{"compound": "tetragonal RbMgBi", "space_group": "P4/nmm", "method": "hybrid DFT (HSE06)", "unit-cell volume (Z = 2) [Å³]": 216.4, "volume per atom [Å³]": 36.07}
{"compound": "RbLu(SeO4)2", "space_group": "P-3m1", "method": "DFT (r2SCAN)", "unit-cell volume (Z = 1) [Å³]": 218.8, "volume per atom [Å³]": 18.23}
{"compound": "LuAsO4", "space_group": "I41/amd", "method": "hybrid DFT (HSE06)", "unit-cell volume [Å³]": 306.4, "number of atoms in the cell": 24}
{"compound": "trigonal ordered K0.5Na0.5CuSe", "space_group": "P-3m1", "method": "DFT (r2SCAN)", "unit-cell volume (6 atoms) [Å³]": 131.4, "volume per atom [Å³]": 21.91}
{"compound": "rhombohedral Ti5MoB4C2N2", "space_group": "R-3m", "method": "DFT (r2SCAN)", "unit-cell volume (hexagonal axes, Z = 3) [Å³]": 389.3}
{"compound": "tetragonal MgHfCd2", "space_group": "P4/mmm", "method": "GAM", "unit-cell volume [Å³]": 86.97, "number of formula units Z": 1}
{"compound": "LiNbN2", "space_group": "R-3m", "method": "TM", "unit-cell volume (hexagonal axes, Z = 3) [Å³]": 149.1}
{"compound": "GaAl5N6", "space_group": "P3m1", "method": "PET-MAD-S 1.6+D3(BJ) (machine-learned potential)", "unit-cell volume [Å³]": 125.6, "number of formula units Z": 1}
{"compound": "hexagonal Ni3Pt", "space_group": "P63/mmc", "method": "MACE-MPA-0 (machine-learned potential)", "unit-cell volume (8 atoms) [Å³]": 97.67, "volume per atom [Å³]": 12.21}
{"compound": "hexagonal CsCdBr3", "method": "PBE+D3(BJ)", "unit-cell volume (10 atoms) [Å³]": 345.5}
{"compound": "monoclinic Y2IrNi", "space_group": "P21/m", "method": "PET-OMat-S (machine-learned potential)", "unit-cell volume (Z = 2) [Å³]": 168.0, "volume per atom [Å³]": 21.00}
{"compound": "B20 CoSi", "space_group": "P213", "method": "r2SCAN+rVV10", "unit-cell volume (Z = 4) [Å³]": 83.76}
{"compound": "orthorhombic LiZnI3", "space_group": "Cmc21", "method": "HSE06+D3", "unit-cell volume (20 atoms) [Å³]": 616.4}
{"compound": "rhombohedral In5Ga2As3Bi4", "space_group": "R3m", "method": "DFT (r2SCAN)", "unit-cell volume (hexagonal axes, 42 atoms) [Å³]": 1357}
{"compound": "Cd3Zn3S2Se4", "space_group": "Cm", "method": "MACE-MPA-0 (machine-learned potential)", "unit-cell volume (24 atoms) [Å³]": 614.7, "volume per atom [Å³]": 25.61}
{"compound": "tetragonal ScY2AlN4", "space_group": "P4mm", "method": "MACE-MPA-0 (machine-learned potential)", "unit-cell volume [Å³]": 102.4, "number of formula units Z": 1}
{"compound": "tetragonal Ti2MoNi", "space_group": "P4/mmm", "method": "hybrid DFT (HSE06)", "unit-cell volume [Å³]": 58.24, "number of formula units Z": 1, "volume per atom [Å³]": 14.56}
{"compound": "hexagonal HfO", "space_group": "P-62m", "method": "DFT (LDA)", "unit-cell volume (6 atoms) [Å³]": 71.08}
{"compound": "BaVPO6", "space_group": "P312", "method": "PET-OMAD-S (machine-learned potential)", "unit-cell volume (9 atoms) [Å³]": 114.9}
{"compound": "hexagonal MgS", "space_group": "P63mc", "method": "DFT-PBEsol", "unit-cell volume [Å³]": 360.5, "number of formula units Z": 8}
{"compound": "SrCaNF", "space_group": "R3m", "method": "DFT (r2SCAN)", "unit-cell volume (hexagonal axes, 12 atoms) [Å³]": 204.6}
{"compound": "hexagonal Ni3In", "space_group": "P63/mmc", "method": "r2SCAN+rVV10", "unit-cell volume (Z = 2) [Å³]": 100.2}
{"compound": "trigonal Ti3Ru3C4", "space_group": "P3m1", "method": "MACE-MPA-0 (machine-learned potential)", "remark": "doubtful: it relaxed to a cell whose proportions differ from the given one's by over 8%", "unit-cell volume (10 atoms) [Å³]": 122.6}
{"compound": "cubic Ba4Bi3", "space_group": "I-43d", "method": "DFT (LDA)", "unit-cell volume [Å³]": 1126, "number of formula units Z": 4}
{"compound": "rhombohedral NaEuTi2O6", "space_group": "R3", "method": "DFT (r2SCAN)", "unit-cell volume (hexagonal axes, 30 atoms) [Å³]": 363.6}
{"compound": "monoclinic NaYSi2O4(OH)4", "space_group": "P21", "method": "r2SCAN+rVV10", "unit-cell volume (32 atoms) [Å³]": 299.8}
{"compound": "NiAsSe", "space_group": "Immm", "method": "vdW-DF-C09", "unit-cell volume [Å³]": 213.5, "number of formula units Z": 4}
{"compound": "trigonal InBP2", "space_group": "P3m1", "method": "SevenNet-0 (machine-learned potential)", "unit-cell volume [Å³]": 70.13, "number of formula units Z": 1}
{"compound": "triclinic CsPSO6", "space_group": "P1", "method": "r2SCAN+rVV10", "unit-cell volume [Å³]": 158.5, "number of formula units Z": 1}
{"compound": "monoclinic Ca2Ir2Zn3In", "space_group": "Cm", "method": "DFT (r2SCAN)", "unit-cell volume (Z = 2) [Å³]": 317.6}
{"compound": "IrCo", "space_group": "Pm-3m", "method": "DFT (r2SCAN)", "remark": "not the ground state", "unit-cell volume (Z = 1) [Å³]": 26.30, "volume per atom [Å³]": 13.15}
{"compound": "monoclinic ordered Zr0.125Ti0.875N", "space_group": "C2/m", "method": "PET-OMat-S (machine-learned potential)", "unit-cell volume [Å³]": 318.8, "number of atoms in the cell": 32}